DFT results

cobalt titanium selenide CoTiSe (R3m) / r2SCAN (remark: the magnetic order is undecided) / maximum local moment m_max 0.52 Bohr magnetons / saturation magnetisation μ_0M_s 0.00 T / magnitude of the spin polarization at the Fermi level 0.00 % / energy by which FM order is favored over the best competing order -2 meV per magnetic atom
strontium osmium rhodium boride SrOs3RhB4 (P-1) / r2SCAN / crystallographic density Dx 11.56 g/cm³ / decomposition energy ΔEd (compound minus competing phases) 34 meV atom⁻¹ / E_coh 6.58 eV/atom / DOS at the Fermi level 0.51 per eV per atom
Pd0.492Au0.508 (Fm-3m), disordered solid solution / r2SCAN / formation energy from the elements -0.08 eV/atom
Nb2AuAl intermetallic (P4/mmm) / r2SCAN / hyperbolic window width 0.00 eV / average interband contribution to Im(ε) in the 800–2500 nm range 39